Al2SiSe (I-42d)
functional: r2SCANh
unit cell volume (Z = 4): 373.1 Å³

KSbSn (No. 186)
functional: rev-vdW-DF2
unit cell volume (6 atoms): 225.5 Å³

AlP₃Si (No. 62)
functional: PET-OMAD-S (machine-learned potential)
unit cell volume (Z = 4): 349.5 Å³

Au₃Co₂Nb₃ (No. 99)
functional: r2SCAN
unit cell volume (8 atoms): 127.2 Å³

MgMoO₄·H₂O (No. 2)
functional: r2SCAN
unit cell volume: 211.9 Å³
number of formula units Z: 2

BaHLiS (No. 129)
functional: PBEsol
unit cell volume (8 atoms): 162.3 Å³

Cu₂LuO₂S₂Sc (No. 99)
functional: PBEsol
unit cell volume: 109.7 Å³
number of formula units Z: 1

GePtRh (No. 216)
functional: PET-OMat-S (machine-learned potential)
unit cell volume: 195.6 Å³
number of atoms in the cell: 12

antiperovskite OPbSr₃ (No. 221)
functional: SevenNet-l3i5 (machine-learned potential)
unit cell volume (5 atoms): 142.3 Å³
volume per atom: 28.45 Å³

S₄Se₂TiZr₂ (No. 156)
functional: HSE06+D3
unit cell volume (9 atoms): 205.7 Å³
volume per atom: 22.86 Å³

BiIn₂LaO₆ (No. 44)
functional: optB88-vdW
unit cell volume: 293.3 Å³
number of formula units Z: 2

PbPd₂Sc₂ (No. 127)
functional: PET-OMat-S (machine-learned potential)
unit cell volume: 199.4 Å³
number of atoms in the cell: 10